Computed values

MgPdF6 (P-31c) was studied in r²SCAN shifted to the HSE06 gap, where its static index of refraction (electronic only) equals 1.71, its clamped-ion dielectric permittivity ε(∞) equals 2.93, its RI at 589 nm equals 1.75, its optical birefringence (λ → ∞) equals 0.003, its Δn at 589 nm equals 0.002 and its Abbe number V<sub>d</sub> equals 27. Within DFT (r2SCAN), trigonal ScHfAg<sub>2</sub>Sn<sub>2</sub> (P3m1) (remark: metallic, and in good metals electrons carry most of the heat) is found to have a B/G ratio of 2.12, a longitudinal speed of sound of 4.10 km/s, a shear sound velocity of 2.21 km/s, a mean sound velocity v<sub>m</sub> of 2.47 km/s, a Debye characteristic temperature of 267 K and a minimum lattice contribution to the thermal conductivity of 0.63 W m-1 K-1.